Simulation summary

Ga<sub>0.3</sub>As<sub>0.05</sub>S<sub>0.65</sub> glass by r2SCAN+rVV10 (remark: a learned potential made the glass) => density 3.19 g/cm³
Ba3Cr2S6 (R-3c), (11-20) surface, ending in 2 Ba over 2 S by r2SCAN => tensile surface stress averaged over directions 0.9 N/m
trigonal ordered MoSe<sub>0.5</sub>S<sub>1.5</sub> (P3m1, #156), S 2p level, reference: 2H-TaS2, in space group 194 by r2SCAN => binding energy from the valence band top 161.82 eV, binding energy shift 1.01 eV, initial state part of the shift 0.83 eV, screening part of the shift 0.17 eV
rhombohedral Hf<sub>2</sub>In<sub>2</sub>C (R-3m, #166) by r2SCAN => electrons per atom (filled shells, C 2p) 3.3, band centre from the Fermi level (filled shells, C 2p) -3.72 eV
Y6Rh5Ga (Immm) by r2SCAN => field gradient Vzz (Ga) -1.43 ×10²¹ V/m², field gradient's asymmetry (Ga) 0.73, quadrupole coupling size (Ga) 5.90 MHz, highest NQR line (Ga) 3.20 MHz
rhombohedral RbBa<sub>3</sub>SbO<sub>6</sub> (R-3c, #167) by r2SCAN => electrons per atom (filled shells, Sb 5p) 1.1, band centre from the valence band top (filled shells, Sb 5p) -3.42 eV, electrons per atom (filled shells, O 2p) 5.3, band centre from the valence band top (filled shells, O 2p) -1.22 eV
Na2Rh2GeSe6 (C2/m) by r2SCAN => formation energy -0.74 eV/atom
monoclinic CaAuIn<sub>3</sub> (P2<sub>1</sub>/m, #11) by r2SCAN => nearest neighbours (Au–In) 2.69 Å, nearest neighbours (Ca–Au) 3.12 Å